| compound | symmetry | case | theory | remark | result |
|---|---|---|---|---|---|
| tetragonal NaAgHgSiTe₄ | I4̄, No. 82 | - | HSE06 | - | lowest zone-center optical phonon frequency (negative if imaginary) 17.60 cm^-1 |
| P-4m2 CdZnTe2(112) [zincblende (110)] on I-42d AgInTe2(110), fit 2 | - | - | r²SCAN+rVV10 with HSE06 band edges | not checked against measurements | VBM of CdZnTe₂ relative to AgInTe₂ -0.18 eV; CBM of CdZnTe₂ relative to AgInTe₂ 0.56 eV |
| triclinic CrO(SeO₄) | P1̄, No. 2 | - | r2SCAN | - | centroid of the Cr-projected phonon DOS 314 cm^-1; centroid of the Se-projected phonon DOS 338 cm^-1; centroid of the O-projected phonon DOS 451 cm^-1 |
| ZrSi₂(021) [Cmcm]/SrCuAs(112̄0) [P6₃/mmc] interface, fit 3 | - | - | r²SCAN+rVV10 | this method failed a lab check: work of separation | work of separation 1.44 J/m² |
| orthorhombic Mg₁₄GaSi | Amm2, No. 38 | - | r2SCAN | - | volume-specific absorption cross-section σ_abs/V of a small sphere in H₂O (400–700 nm) 5.8 μm²/μm³; volume-specific absorption cross-section σ_abs/V of a small sphere in H₂O (700–1350 nm) 1.3 μm²/μm³ |
| orthorhombic Cs₂HgSe₂ | Pbam, No. 55 | temperature: 300 K | r²SCAN+rVV10 | - | lattice thermal conductivity (kL) 0.50 W m-1 K-1; lattice thermal conductivity without isotope scattering 0.51 W m-1 K-1; κph with boundary scattering for 100 nm grains 0.43 W m-1 K-1; lattice thermal diffusivity 0.49 mm²/s; isochoric heat capacity per unit volume 1.02 MJ/(m³ K); specific-heat-weighted anharmonic phonon linewidth in percent of frequency 4.6 |
| KTaO3/LaLu0.25Al0.75O3 interface, pseudomorphic on LaLu0.25Al0.75O3(001) | - | - | a dielectric-dependent hybrid + SOC | - | VBM of KTaO3 relative to LaLu0.25Al0.75O3 -0.511 eV; theoretical band gap of KTaO₃ 3.865 eV; theoretical band gap of LaLu0.25Al0.75O3 5.942 eV |
| orthorhombic MnFe₆Al₅ | Cmmm, No. 65 | - | r2SCAN | has imaginary modes; without LO-TO splitting | maximum zone-center phonon frequency (no LO-TO splitting) 383 cm^-1 |